Calculations on TaSiSb (space group P4/nmm, No. 129) with r²SCAN yield an energy above the hull (EAH) of 67 meV atom⁻¹, a cohesive energy of the solid of 5.38 eV per atom, a D(EF) of 0.20 per eV per atom, a γ_band of 1.38 mJ/(mol K²), a D_calc of 10.06 g/cm^3 and a formation energy with SOC of -0.316 eV per atom.
With a learned potential, harmonic, on a structure that the potential relaxed and DFT didn't, we obtain for Sc₃S₄ (space group C2/m, No. 12) an upper-to-lower edge frequency ratio of the lowest phonon band gap (machine-learning potential, 1 if no gap) of 1.05, a MLIP zero-point energy E_ZPE of 44.5 meV atom⁻¹ and a MLIP vibrational entropy S_vib at 298 K of 172.2 J/(mol K).